crystal; symmetry; case; functional; remark; formation enthalpy [eV]
magnesium cadmium sulfide (MgCd2S3); P3m1; neutral S vacancy (V_S) (next to 4 Cd), 24-atom cell, from the pure elements; DFT-PBEsol; -; 2.8
ordered GaAs0.6Sb0.4; Cm; neutral F interstitial (F_i), 30-atom cell, from the pure elements; DFT (LDA); doubtful: it includes the strain energy of another functional's geometry; -2.4
barium bismuth oxide (Ba4Bi2O); P2_1/m; neutral Ba vacancy (V_Ba) (site 2 of 3), 28-atom cell, from the pure elements; MACE-MPA-0 (machine-learned potential); doubtful: the cell, or its vacuum, may be too small for this result; 2.6
ordered Hf0.5Zr0.5SeTe; P-3m1; neutral Zr vacancy (V_Zr), 48-atom cell, from the pure elements; r²SCAN+D3(BJ); doubtful: the cell, or its vacuum, may be too small for this result; 5.4